DFT results

Task: estimate the MACE-MPA-0 (machine-learned potential) result for Ga6N2P3Sb (Pm).
Answer: volume 18.6 Å³/atom

Task: estimate the r2SCAN+rVV10 result for HfGeTe₃ (Pnma, #62).
Answer: shear modulus 14.4 GPa, Young's modulus 35.5 GPa, Poisson ratio 0.23, density 6.65 g/cm³, hydrostatic bulk modulus 20.5 GPa and universal anisotropy index 1.4

Q: What does r2SCAN give for NiRhSb₆ (C2/m, #12)?
A: The shear modulus is 47 GPa and the Young's modulus is 120 GPa.

Task: estimate the r2SCAN result for Na₂BSO₄F₃ (P1̄, #2).
Answer: elastic constant (C45) 3.7 GPa, elastic constant (C46) -2.1 GPa and elastic constant (C56) 3.8 GPa

Task: estimate the r2SCAN+U result for LaFe₄Cm₃O₁₂ (Pm, #6).
Answer: effective density of valence states at 300 K 4.8e+20 per cm³, distance to the next valence band of its spin 0.00 eV and distance to the valence top of the other spin 0.05 eV

Task: estimate the r2SCAN with HSE06 band edges result for a gallium-on-strontium antisite (Ga_Sr) in Sr₅Ga₆O₁₄ (P2₁/c, #14) (Wyckoff position 4e at (0.16, 0.09, 0.47)).
Answer: transition level above valence band (+1/0) 2.96 eV, transition level below conduction band (+1/0) 1.80 eV, transition level above valence band (0/-1) 3.25 eV and transition level below conduction band (0/-1) 1.52 eV

Task: estimate the r2SCAN+rVV10 result for K4BeAs2 (R-3m) (at 300 K).
Answer: frequency below which heat is carried (50%) 36 cm-1 and frequency below which heat is carried (90%) 83 cm-1

Q: What does r2SCAN+rVV10 with HSE06 band edges give for the orthorhombic LaAsTe(001)/mullite-type Bi₂Al₄O₉(001) interface?
A: The valence offset (film less substrate) is 2.26 eV and the conduction offset (film less substrate) is -1.14 eV.

Q: What does r2SCAN give for YAg3In2 (C2/m)?
A: The interband ε2 (3 eV) is 11 and the interband ε2 (5 eV) is 5.6.

Task: estimate the r2SCAN+rVV10 result for Np-237 Mossbauer data on HgNpCl₅ (P1̄, #2).
Answer: mean isomer shift against NpAl2 -4 mm/s

Q: What does r2SCAN give for TbHSe (P6̄m2, #187) (remark: 4f levels left out)?
A: The energy above hull is 0.0 meV/atom and the density is 7.89 g/cm³.

Q: What does r2SCAN+rVV10 give for P63/mmc NiAs(10-10) on Imm2 Cu2GeTe3(010)?
A: The work of separation is 0.608 J/m², the shortest distance across is 2.36 Å and the contact potential is 0.413 eV.

Task: estimate the r2SCAN with HSE06 band edges result for europium on the strontium site (Eu_Sr) in strontium thioaluminate (SrAl₂S₄) (Fddd, #70) (under growth conditions most conducive to the defect, on the 8a site at (0.12, 0.12, 0.12)).
Answer: formation energy with Fermi level at valence band top (charge +1) -1.23 eV, formation energy with Fermi level at valence band top (charge 0) -0.08 eV and formation energy with Fermi level at valence band top (charge -1) 5.08 eV

Task: estimate the r2SCAN+rVV10 shifted to the HSE06 gap result for GaC₄N₂H₄I₃ (P1̄, #2).
Answer: refractive index at 589 nm (at 23° from b) 1.88, refractive index at 589 nm (at 44° from a) 1.92 and refractive index at 589 nm (at 33° from c) 2.10

Q: What does r2SCAN+rVV10 give for Ta2O5 (C2/m) (remark: without LO-TO splitting)?
A: The top optical phonon is 1013 cm-1.

Q: What does r2SCAN+rVV10 give for Al₂Ga₂TiO₈ (C2/m, #12)?
A: The volume is 10.7 Å³/atom.

Q: What does r2SCAN give for Sn-119 Mossbauer data on bcc tin (Im3̄m, #229)?
A: The isomer shift against CaSnO3 or SnO2 (Sn) is 2.86 mm/s and the quadrupole splitting (Sn) is 0.00 mm/s.

Task: estimate the HSE06 result for Cd₃HgSe₄ (R3m, #160).
Answer: elastic constant C13 34.35 GPa, elastic constant C33 81.91 GPa, elastic constant C44 14.33 GPa, Poisson's ratio (Hill average) 0.352, longitudinal speed of sound in a polycrystal 3.452 km/s and transverse speed of sound in a polycrystal 1.649 km/s

Task: estimate the r2SCAN result for CsCuC₂ (P4₂/mmc, #131).
Answer: hole mass (in the ab plane) 0.96 m_e and hole mass (along c) 6.5 m_e

Q: What does r2SCAN give for Ni₂Pt₃Cu (P4/mmm, #123)?
A: The shear modulus is 89.1 GPa, the Young's modulus is 236 GPa, the Poisson ratio is 0.32, the density is 16 g/cm³, the hydrostatic bulk modulus is 224 GPa and the universal anisotropy index is 0.63.

Q: What does HSE06 give for Y₃CuSnSe₇ (P6₃, #173)?
A: The computed least direct gap is 1.93 eV, the computed band gap with spin-orbit coupling is 1.85 eV and the computed least direct gap with spin-orbit coupling is 1.85 eV.

Task: estimate the SOGGA11 result for Mg₄Pt₂PdIn (R3̄m, #166).
Answer: volume 17.5 Å³/atom

Task: estimate the r2SCAN result for TaW₂Mo (Imm2, #44).
Answer: unscreened plasma energy of free electrons 6.73 eV, least unscreened plasma energy over polarisations 6.45 eV, lowest plasmon 15.39 eV, plasmonic quality −ε1/ε2 at 633 nm 0.08, sunlight absorbed by an opaque piece 36 % and daylight through a 10 nm film 19 %

Task: estimate the r2SCAN result for magnesium cyanamide (MgCN₂) (R3̄m, #166) (at T = 300 K).
Answer: isochoric heat capacity 2.45 MJ/(m³ K)